First-principles data

We ran DFT (r2SCAN) on AgF₆Zn₂ (space group P4₂/mnm, no. 136) and found that its mean electron effective mass is 17.00 m_e.
We ran DFT (r2SCAN) on CP₂S₃Y₆ (space group C2/m, no. 12) and found that its density of states within about 0.4 eV of the Fermi level is 0.249 states/eV per atom.
When C₃₄H₄₄ (space group P-1, no. 2) is calculated with r²SCAN + SOC, the valence spin splitting is 0.00 meV, the valence spin splitting coefficient α is 0.00 eV Å, the conduction spin splitting is 0.00 meV and the conduction spin splitting coefficient α is 0.00 eV Å.
We ran MS-B86bl on Ga on the W site (GaW) (next to 6 Se) in SSe₃TaW (space group P3m1, no. 156) (1-in-6 replacement) and found that its density of states within about 0.4 eV of the Fermi level is 0.505 states/eV per atom.
When cadmium gallium telluride (CdGa₂Te₄) (space group P-42m, no. 111) (lattice parameters set to MgGa₂Te₄ values) is calculated with hybrid DFT (HSE06), the theoretical band gap is 1.37 eV.
We ran r²SCAN+rVV10 on Ir(001) on Li3PO4(110) (lithiophosphate structure) and found that its spacing is 2.23 Å.
When WMo2Se6 (space group P3m1) is calculated with r²SCAN + SOC (remark: The undoped crystal's own electrons and holes change the coefficient by 10 μV/K or more up to 10¹⁸ per cm³ at 900 K, and the second set's often at heavier doping and lower temperature too. Those values hang on the gap, and on giving electrons and holes the same relaxation time. r2SCAN usually makes a gap too narrow. HSE06 gives these bands a gap of 1.30 eV), the undoped conductivity over relaxation time (600 K) is 0.00044 ×10¹⁸ per Ω m s and the undoped conductivity over relaxation time (900 K) is 0.021 ×10¹⁸ per Ω m s.
We ran DFT (r2SCAN) on Al₂Hf₃Zn (space group P4/mmm, no. 123) and found that its width of hyperbolic range is 0.00 eV and its mean interband ε2 from 800 to 2500 nm is 32.
When LaCuSnSeS2 (space group Cmcm) is calculated with r²SCAN shifted to the HSE06 gap, the refractive index at 589 nm (along a) is 3.70, the refractive index at 589 nm (along b) is 3.54 and the refractive index at 589 nm (along c) is 3.13.
When a crystalline CrRu gate electrode on a-ZrO₂, with 4.5 O/nm² at the interface is calculated with r²SCAN with HSE06 band edges (remark: a learned potential made the glass; doubtful), the hole barrier is 3.48 eV.
When the (021) surface of ScGa7N8 (space group Cm) (ending in Ga4N4 over ScGa3N4, from the bulk band edges) is calculated with hybrid DFT (HSE06), the surface electron affinity is 3.28 eV.
We ran r²SCAN+rVV10 on Hg₅O₁₀Re₂ (space group P2₁/c, no. 14) and found that its hole mass (along [10−1]) is 2.6 m_e, its hole mass (at 11° from [101]) is 3.4 m_e and its hole mass (along b) is 3.4 m_e.